{"compound": "rhombohedral Ba7Ca2Mn3V2O20", "space_group": "R-3m", "method": "HSE06", "optical dielectric constant": 3.94, "optical refractive index": 1.98, "n_max − n_min": 0.093, "reflectivity below the band gap": 0.109, "high-frequency polarizability α∞ [Å³ per formula unit]": 59.9}
{"compound": "monoclinic Rb2CdP2O7", "space_group": "P21/c", "method": "HSE06", "optical dielectric constant": 2.32, "optical refractive index": 1.52, "n_max − n_min": 0.027, "reflectivity below the band gap": 0.043, "high-frequency polarizability α∞ [Å³ per formula unit]": 15.3}
{"compound": "cubic Tl2TeCl6", "space_group": "Fm-3m", "method": "r²SCAN and r²SCAN+rVV10", "remark": "has imaginary modes", "optical dielectric constant": 4.25, "optical refractive index": 2.06, "n_max − n_min": 0.000, "reflectivity below the band gap": 0.120, "high-frequency polarizability α∞ [Å³ per formula unit]": 31.0, "ωLO,max [cm^-1]": 298}
{"compound": "clinopyroxene CaCoSi2O6", "method": "r²SCAN+U and HSE06", "optical dielectric constant": 3.01, "phonon contribution to the static permittivity": 5.35, "optical refractive index": 1.73, "n_max − n_min": 0.033, "reflectivity below the band gap": 0.072, "high-frequency polarizability α∞ [Å³ per formula unit]": 10.6}
{"compound": "orthorhombic AsPO4", "space_group": "Pnma", "method": "r²SCAN and r²SCAN+rVV10", "optical dielectric constant": 3.24, "phonon contribution to the static permittivity": 5.23, "optical refractive index": 1.80, "n_max − n_min": 0.113, "reflectivity below the band gap": 0.081, "high-frequency polarizability α∞ [Å³ per formula unit]": 7.58}
{"compound": "thenardite (Na2SO4)", "space_group": "Fddd", "method": "RPBE", "optical dielectric constant": 2.17}
{"compound": "tetragonal Zn3BeSe4", "space_group": "I-42m", "method": "r2SCAN", "optical dielectric constant": 6.18, "phonon contribution to the static permittivity": 2.89, "optical refractive index": 2.49, "n_max − n_min": 0.013, "reflectivity below the band gap": 0.182, "high-frequency polarizability α∞ [Å³ per formula unit]": 25.7}
{"compound": "monoclinic Ag3CoF6", "space_group": "P21/c", "method": "r²SCAN+U and HSE06", "optical dielectric constant": 3.13, "phonon contribution to the static permittivity": 5.91, "optical refractive index": 1.77, "n_max − n_min": 0.061, "reflectivity below the band gap": 0.077, "high-frequency polarizability α∞ [Å³ per formula unit]": 13.5}